DFT results

Calculations on PuIn₃ (space group Pm3̄m) with DFT-PBEsol (remark: not the ground state) yield a density of states within about 0.2 eV of the Fermi level of 2.389 states/eV per atom, a mean Fermi velocity of 1.453 10⁵ m/s, a spin polarisation near the Fermi level of 76.97 %, a shear modulus (Hill average) of 41.67 GPa, a Young's modulus (Hill average) of 103.2 GPa and an elastic constant C11 of 108.7 GPa.
Calculations on the (0 1 0) surface plane of SrZrSi₂O₇ (space group P2₁/c) (terminated by SrZr over O) with DFT-r2SCAN yield an outer atoms move out from slab middle (Sr) of -0.30 Å and an outer atoms move out from slab middle (Zr) of -0.48 Å.
Calculations on Pd₂Cu (space group I4/mmm) with PET-OMat-S (machine-learned potential) yield an energy of formation of -0.1 eV per atom.
Calculations on tetragonal BiOBr (space group P4/nmm) with r²SCAN+rVV10 yield a step in the vacuum level across a free layer of 0.00 eV.
Calculations on Ba₁₂Pd₆Bi (space group Im3̄) with DFT-r2SCAN yield a bulk modulus of 18 GPa.
Calculations on n-type conduction in CsBi₂Br₇ (space group P1̄) with HSE06 + spin-orbit coupling yield a Seebeck coefficient at 600 K (doping 1e+18 per cm³) of -709 μV/K, a Seebeck coefficient at 600 K (doping 1e+19 per cm³) of -510 μV/K, a Seebeck coefficient at 600 K (doping 1e+20 per cm³) of -310 μV/K and a Seebeck coefficient at 600 K (doping 1e+21 per cm³) of -93 μV/K.
With DFT-r2SCAN, we obtain for ScRhF₆ (space group R3̄) an electron mass (in the ab plane) of 1.9 m_e and an electron mass (along c) of 1.7 m_e.
Calculations on NdAgSn (space group P63mc) with DFT-r2SCAN yield a shear modulus of 42.8 GPa, a Young's modulus of 107 GPa, a Poisson ratio of 0.26, a density of 8.09 g/cm³, a hydrostatic bulk modulus of 71.7 GPa and a universal anisotropy index of 0.19.
Calculations on gamma''-NbNi₃ (space group I4/mmm) ([110] axis strained by +1%, remaining dimensions unchanged) with PET-OMat-S (machine-learned potential) yield a lowest optical phonon at the zone centre (negative if imaginary) of 170.4 cm⁻¹.
Calculations on the (213̄0) surface plane of Y₂ZrBi₂Se (space group P6₃/mmc) with DFT-r2SCAN yield a work function of 3.7 eV.
Calculations on FePt on an a-ZrO₂ substrate with r²SCAN with HSE06 band edges (remark: a learned potential made the glass; doubtful) yield a hole barrier of 3.199 eV.
Calculations on Bi₄SnTe₇ (space group P3̄m1) with HSE06 + spin-orbit coupling yield a undoped conductivity over relaxation time (a, 300 K) of 1.0 ×10¹⁸ per Ω m s, a undoped conductivity over relaxation time (a, 600 K) of 4.0 ×10¹⁸ per Ω m s and a undoped conductivity over relaxation time (a, 900 K) of 7.5 ×10¹⁸ per Ω m s.
Calculations on a neutral Pt-on-Mo antisite in Ti3Mo2Pt (space group P4/mmm) (24-atom cell, from the pure elements) with DFT-PBEsol yield a defect formation energy of -2.2 eV.
With DFT-r2SCAN, we obtain for SrPd₅Ge₂ (space group Immm) (under 9 GPa) a longest distance from Pd to its first shell of neighbours of 2.905 Å and a change in volume of -6.516 %.
With r²SCAN with HSE06 band edges, we obtain for a magnesium-on-bismuth substitution in Bi₂(SeO₃)₃ (space group P2₁/c) (site 4e, (x, y, z) = (0.33, 0.13, 0.69), μ limit with the lowest defect E_form) a formation energy with Fermi level in mid gap of 0.62 eV.
With DFT-r2SCAN, we obtain for Ca₃AgZn (space group P2₁/m) an elastic constant (C11) of 41.9 GPa, an elastic constant (C12) of 28.4 GPa, an elastic constant (C13) of 20.1 GPa, an elastic constant (C22) of 47.4 GPa, an elastic constant (C23) of 25.7 GPa and an elastic constant (C33) of 42.0 GPa.
Calculations on CsNaNpI6 (space group P-31c) with r²SCAN+U yield a nearest neighbours (Np–I) of 3.01 Å, a nearest neighbours (Na–I) of 3.20 Å and a nearest neighbours (Cs–I) of 3.87 Å.
Calculations on MgIr4Sn6 (space group I-42m) with DFT-r2SCAN yield an interband ε2 (0.5 eV) of 20, an interband ε2 (0.75 eV) of 10, an interband ε2 (1 eV) of 16, an interband ε2 (1.25 eV) of 13, an interband ε2 (1.5 eV) of 10 and an interband ε2 (2 eV) of 11.
With r²SCAN+U, we obtain for PrNiO3 (space group Pnma) a permittivity at 633 nm (ε1) of 0.95 and a permittivity at 633 nm (ε2) of 3.6.
Calculations on Mn₂PbAl (space group P4/mmm) with MACE-MPA-0 (machine-learned potential) (remark: doubtful: it relaxed to a cell whose proportions differ from the given one's by over 8%; without LO-TO splitting) yield a top optical phonon of 265 cm⁻¹.
Calculations on TaVSi (space group P6̄2m) with DFT-r2SCAN yield a states at the Fermi level per eV per atom of its element (Ta 5d) of 0.24, a states at the Fermi level per eV per atom of its element (V 3d) of 0.38 and a states at the Fermi level per eV per atom of its element (Si 3p) of 0.071.
With DFT-r2SCAN, we obtain for CsNO₃-II a mean on site force constant (Cs) of 31 N/m, a mean on site force constant (N) of 930 N/m and a mean on site force constant (O) of 365 N/m.
Calculations on CrTa₂O₈ (space group Pnma) with DFT-HSE06 yield a calculated least direct gap of 2.77 eV.
With r²SCAN+rVV10, we obtain for Ba2ZnSnSe5 (space group Cmc21) a distance to the next valence band of 0.07 eV.